With SOGGA, we obtain for orthorhombic Al5Sb3O3 in Pmm2 an average volume per atom of 22.3 Å³/atom.
With r2SCAN+U, we obtain for rhombohedral GdCuO3 in R-3c a shear modulus of elasticity of 75 GPa and a Young's modulus of 198 GPa.